DFT results

| formula | symmetry | theory | result |
|---|---|---|---|
| Fe2PtGa | P4/mmm | r²SCAN | average volume of iron atoms by Bader partitioning 11.2 Å3; average volume of platinum atoms by Bader partitioning 19.4 Å3; average volume of gallium atoms by Bader partitioning 11.9 Å3 |
| GaI₆Na₂Y | R3 | r2SCAN+rVV10 | average volume of sodium atoms by Bader partitioning 10.1 Å3; average volume of yttrium atoms by Bader partitioning 16.0 Å3; average volume of gallium atoms by Bader partitioning 24.6 Å3; average volume of iodine atoms by Bader partitioning 53.0 Å3 |
| BiCa₅Pd₂ | I4/mcm | r²SCAN | average volume of calcium atoms by Bader partitioning 17.1 Å3; average volume of palladium atoms by Bader partitioning 41.1 Å3; average volume of bismuth atoms by Bader partitioning 60.9 Å3 |
| Co2PdPt | Cmmm | r²SCAN | average volume of cobalt atoms by Bader partitioning 10.5 Å3; average volume of palladium atoms by Bader partitioning 15.0 Å3; average volume of platinum atoms by Bader partitioning 17.0 Å3 |
| Cs₅IrO₆ | C2/m | r²SCAN | average volume of cesium atoms by Bader partitioning 32.7 Å3; average volume of iridium atoms by Bader partitioning 10.6 Å3; average volume of oxygen atoms by Bader partitioning 14.9 Å3 |
| CrMnAl2 | P4mm | r²SCAN | average volume of chromium atoms by Bader partitioning 14.6 Å3; average volume of manganese atoms by Bader partitioning 15.1 Å3; average volume of aluminum atoms by Bader partitioning 12.8 Å3 |
| Rb2ThBr2Cl4 | I4/mmm | r2SCAN+rVV10 | average volume of rubidium atoms by Bader partitioning 30.6 Å3; average volume of thorium atoms by Bader partitioning 19.9 Å3; average volume of bromine atoms by Bader partitioning 39.9 Å3; average volume of chlorine atoms by Bader partitioning 34.6 Å3 |
| AlLaO₈V₂ | P-3m1 | r²SCAN | average volume of lanthanum atoms by Bader partitioning 18.8 Å3; average volume of aluminum atoms by Bader partitioning 3.1 Å3; average volume of vanadium atoms by Bader partitioning 7.5 Å3; average volume of oxygen atoms by Bader partitioning 15.5 Å3 |
| Mg2FeWO6 | P21/c | r2SCAN+U | average volume of magnesium atoms by Bader partitioning 4.9 Å3; average volume of iron atoms by Bader partitioning 9.7 Å3; average volume of tungsten atoms by Bader partitioning 8.4 Å3; average volume of oxygen atoms by Bader partitioning 12.9 Å3 |
| CsKGa2I8 | R-3 | r2SCAN+rVV10 | average volume of cesium atoms by Bader partitioning 42.5 Å3; average volume of potassium atoms by Bader partitioning 23.3 Å3; average volume of gallium atoms by Bader partitioning 15.3 Å3; average volume of iodine atoms by Bader partitioning 53.4 Å3 |
| La₂Pt₃Sb | Fmmm | r²SCAN | average volume of lanthanum atoms by Bader partitioning 21.4 Å3; average volume of platinum atoms by Bader partitioning 25.6 Å3; average volume of antimony atoms by Bader partitioning 26.3 Å3 |
| C₈H₁₅B₉O₂Ru | P2₁ | r2SCAN+rVV10 | average volume of ruthenium atoms by Bader partitioning 13.8 Å3; average volume of hydrogen atoms by Bader partitioning 9.4 Å3; average volume of boron atoms by Bader partitioning 6.0 Å3; average volume of carbon atoms by Bader partitioning 9.3 Å3; average volume of oxygen atoms by Bader partitioning 19.1 Å3 |
| Mg₄Mn₆O₁₅Tl | R32 | r2SCAN+U | average volume of thallium atoms by Bader partitioning 28.3 Å3; average volume of magnesium atoms by Bader partitioning 4.6 Å3; average volume of manganese atoms by Bader partitioning 7.2 Å3; average volume of oxygen atoms by Bader partitioning 13.1 Å3 |
| Ca₃Fe₄LaO₁₂ | Pm | r2SCAN+U | average volume of calcium atoms by Bader partitioning 11.4 Å3; average volume of lanthanum atoms by Bader partitioning 16.6 Å3; average volume of iron atoms by Bader partitioning 6.8 Å3; average volume of oxygen atoms by Bader partitioning 12.0 Å3 |
| Co₉Si₄Y | I4/mcm | r²SCAN | average volume of yttrium atoms by Bader partitioning 14.3 Å3; average volume of cobalt atoms by Bader partitioning 11.7 Å3; average volume of silicon atoms by Bader partitioning 12.2 Å3 |
| C₃O₂Zr₆ | C2/m | r²SCAN | average volume of zirconium atoms by Bader partitioning 14.2 Å3; average volume of carbon atoms by Bader partitioning 14.4 Å3; average volume of oxygen atoms by Bader partitioning 11.7 Å3 |